Rb2SrCeS4 (P2/m) / r2SCAN+rVV10 / sulfur 3p band centre (filled states only, valence band top at zero): -1.14 eV
Cu6TaVS8 (P-4m2) / r2SCAN meta-GGA / sulfur 3p band centre (filled states only, valence band top at zero): -3.71 eV
RbTlFe2Cl8 (C2/m) / r2SCAN+U+rVV10 / iron 3d band centre (filled states only, valence band top at zero): -5.33 eV / Cl 3p orbital occupancy per atom: 5.5 / chlorine 3p band centre (filled states only, valence band top at zero): -1.52 eV
CdSb2Se4 (C2/m) / r2SCAN+rVV10 / selenium 4p band centre (filled states only, valence band top at zero): -2.77 eV